Computed values

When InGaTe2 [R3m] is calculated with HSE06+D3(BJ), the cell volume V (hexagonal axes) is 746.3 Å³, the number of formula units Z is 6 and the volume per atom is 31.10 Å³.
We ran DFT-r2SCAN on Ba2AgO3 [Immm] and found that its cell volume V is 218.2 Å³, its number of atoms in the cell is 12 and its volume per atom is 18.18 Å³.
We ran DFT-PBEsol on Cs2PbCl5Br [I4mm] and found that its cell volume V is 581.6 Å³ and its number of formula units Z is 2.
When Al3GaO6 [R3] is calculated with MACE-MPA-0 (machine-learned potential), the cell volume V (hexagonal axes) is 270.9 Å³, the number of formula units Z is 3 and the volume per atom is 9.031 Å³.
When 4H-stannic sulfide [P63mc] is calculated with PBE+D3(BJ), the cell volume V (6 atoms) is 135.0 Å³.
We ran DFT-r2SCAN on Sn2GeSi5 [Amm2] and found that its cell volume V (16 atoms) is 379.5 Å³ and its volume per atom is 23.72 Å³.
When Nb5GaC2 [Immm] is calculated with DFT-r2SCAN, the cell volume V is 232.2 Å³ and the number of atoms in the cell is 16.
We ran SevenNet-0+D3(BJ) (machine-learned potential) on Cu2InGaO4 [P-3m1] and found that its cell volume V is 99.92 Å³ and its number of atoms in the cell is 8.
We ran r2SCAN+U on iron monoxide [Fm-3m] and found that its cell volume V is 83.04 Å³, its number of atoms in the cell is 8 and its volume per atom is 10.38 Å³.
We ran DFT-r2SCAN on RbPN2 [Cmce] and found that its cell volume V (32 atoms) is 491.2 Å³.
We ran DFT-HSE06 on dialuminum tritelluride [I41md] and found that its cell volume V is 716.5 Å³, its number of formula units Z is 4 and its volume per atom is 35.82 Å³.
We ran PET-MAD-S 1.6 (machine-learned potential) on Pd2AuAgSn [P3m1] and found that its cell volume V (5 atoms) is 95.02 Å³.
We ran rVV10 on C8H10N14O4 [P-1] and found that its cell volume V is 348.7 Å³ and its number of atoms in the cell is 36.
We ran rVV10 on Sc3Br2ClI6 [Cm] and found that its cell volume V (Z = 2) is 980.9 Å³ and its volume per atom is 40.87 Å³.
When rhombohedral germanium(II) telluride is calculated with PET-OMAD-S (machine-learned potential), the cell volume V (hexagonal axes) is 156.6 Å³ and the number of atoms in the cell is 6.
We ran SCAN on KZnP [P63/mmc] and found that its cell volume V is 143.2 Å³ and its number of formula units Z is 2.